r²SCAN predicts that La8CoNi3O17 (C2, #5) (remark: another spin order may be lower) has a total spin moment per formula unit of 4.99 μB.
r²SCAN+rVV10 predicts that Lu2ZrSb2 (Pnma, #62) has a total spin moment per formula unit of 0.00 μB.
AM05 predicts that Li2CdTi6C3 (Cm, #8) has a total spin moment per formula unit of 0.00 μB.
GGA-PBEsol gives Ta2Co7 (C2/m, #12) (remark: doubtful: it relaxed to a cell whose proportions differ from the given one's by over 8%; another spin order may be lower) a total spin moment per formula unit of 6.23 μB.
r²SCAN predicts that BaCa8La2Y2Hf16Cu6Te13 (P4/mmm) has a total spin moment per formula unit of 0.00 μB.
r²SCAN gives awaruite (Ni3Fe) a total spin moment per formula unit of 5.26 μB.
r²SCAN+rVV10 predicts that Rh2CoNiTi2Al2 (Cmmm, #65) (remark: doubtful; another spin order may be lower) has a total spin moment per formula unit of 1.53 μB.
r²SCAN predicts that BaPaOsIr (Pmmn, #59) has a total spin moment per formula unit of 0.00 μB.
GGA-PBEsol predicts that Bi3RhZrIr3O14 (R-3m, #166) has a total spin moment per formula unit of 0.00 μB.
GGA-PBEsol predicts that CrSn2O6 (P42/mnm, #136) has a total spin moment per formula unit of 2.00 μB.
r²SCAN+rVV10 predicts that Rb2PtC2 (P-3m1, #164) has a total spin moment per formula unit of 0.00 μB.
GGA-PBE gives MnVCl6 (Fdd2, #43) a total spin moment per formula unit of 0.00 μB.